r2SCAN gives WVTi3 (P-1) a total magnetic moment of 0.00 μB/formula unit. r2SCAN gives In3Pt2 (P-3m1) a total spin moment of 0.00 μB/formula unit. r2SCAN gives Cs7B12H12 (Pm-3) (remark: the magnetic order is undecided) a net moment per formula unit of 1.19 μB. HSE06 predicts that AlMg2AgS4 (Pmn2_1) has a net moment of 0.00 μB per formula unit. LAK gives MgK4P14 (P-1) a magnetic moment per formula unit of 0.00 μB. PBEsol predicts that samarium oxide (C2/m) (remark: 4f moments left out) has a magnetic moment per formula unit of 0.00 μB. r2SCAN predicts that Tl2LiO2F3 (P-3m1) has a total magnetic moment of 0.00 μB per formula unit. PBEsol predicts that B2 cobalt aluminide has a net moment per formula unit of 0.00 μB. r2SCAN gives GdRhC6 (P6/mmm) (remark: the magnetic order is undecided) a net moment of 7.05 μB/formula unit. PBEsol+SOC predicts that Ga2AgMn (P4/mmm) (remark: other calculations of this phase find no net moment) has a total spin moment per formula unit of 2.16 μB. PBE gives PtRuMn6C2 (P4/mmm) (remark: doubtful; another spin order may be lower) a total magnetic moment per formula unit of 8.62 μB. r2SCAN predicts that LiBH4 (Cc) has a magnetic moment per formula unit of 0.00 μB. LDA gives TiTa2CrN4 (R3m) (remark: another spin order may be lower) a total magnetic moment of 1.86 μB/formula unit. revTPSS predicts that Co3Nb (P6_3mc) has a total magnetic moment of 2.45 μB/formula unit. r2SCAN predicts that thorium sesquisulfide (Pnma) (remark: the magnetic order is undecided) has a magnetic moment of 0.3 μB per formula unit. HSE06 gives SnZnCo2 (I4/mmm) (remark: another spin order may be lower) a total magnetic moment of 3.35 μB/formula unit.